DFT results

## triclinic NdMoO4Br (P-1), Zr_Nd, site 2i at 0.1 0.36 0.23
r²SCAN with HSE06 band edges results
remark: further charges may be stable; 4f levels left out
(+1/0) charge transition level above the VBM: 1.94 eV
(+1/0) charge transition level below the CBM: 1.13 eV

## tetragonal Li2AgAsS4 (I-42m)
r²SCAN results
ΔEf: -0.71 eV atom⁻¹

## trigonal Ba3ZnGe2O8 (P-3m1)
r²SCAN shifted to the HSE06 gap results
RI (long-wavelength limit): 1.86
ion-clamped dielectric constant: 3.47
refractive index at a wavelength of 589 nm: 1.89
double refraction at long wavelengths: 0.053
birefringence at 589 nm: 0.056
Abbe coefficient: 45

## orthorhombic C12H8Cl2N4Ni (Fdd2)
r²SCAN+rVV10 results
elastic stiffness constant C44: 1.5 GPa
elastic stiffness constant C55: 0.4 GPa
elastic stiffness constant C66: 7.7 GPa

## cubic titanium nitride (100) deposited on cubic sodium fluoride (100), coincidence cell 2
r²SCAN+rVV10 results
minimum distance across the interface d_min: 2.61 angstrom
interface dipole potential: 0.873 eV

## CaMgRh (Pnma)
r²SCAN results
absorptive part of the interband relative permittivity at 3 eV: 8.8
absorptive part of the interband relative permittivity at 5 eV: 3.3

## trigonal BaZnSnF6 (P3)
r²SCAN results
energy separation between the two highest valence bands: 1.46 eV

## UP2O7 (P1)
r²SCAN+U results
density-of-states mass of conduction electrons: 11 m_e
effective conduction band density of states (300 K): 9.1e+20 per cm³
energy offset of the next same-spin conduction band: 0.00 eV
spin splitting between the conduction band edges: 0.06 eV
effective hole mass for density of states calculations: 13 m_e
VB effective density of states at room temperature: 1.1e+21 per cm³

## SrHf2O5 (Cmmm)
r²SCAN results
net spin moment: 0.00 μB per atom

## orthorhombic SrCuScS3 (Cmcm), Mg_Cu
r²SCAN with HSE06 band edges results
(+1/0) charge transition level above the VBM: 1.85 eV
(+1/0) charge transition level below the CBM: 0.03 eV

## Gd4PtHg2Ga (Pmmm), -2.25% uniaxial strain along [010]
HSE06 results
remark: without LO-TO splitting
maximum zone-center phonon frequency (no LO-TO splitting): 145 1/cm

## monoclinic BaSrPdO3 (C2/m), holes
r²SCAN+SOC results
remark: The undoped crystal's own electrons and holes change the coefficient by 10 μV/K or more up to 10¹⁹ per cm³ at 600 K and up to 10²⁰ at 900 K, and the second set's often at heavier doping and lower temperature too. Those values, of which some even have their sign reversed, hang on the gap, and on giving electrons and holes the same relaxation time. r2SCAN usually makes a gap too narrow. HSE06 gives these bands a gap of 2.01 eV
Seebeck coefficient at room temperature and a carrier concentration of 1e+18 cm⁻³: 675 μV/K
Seebeck coefficient at room temperature and a carrier concentration of 1e+19 cm⁻³: 477 μV/K
Seebeck coefficient at room temperature and a carrier concentration of 1e+20 cm⁻³: 281 μV/K
Seebeck coefficient at room temperature and a carrier concentration of 1e+21 cm⁻³: 118 μV/K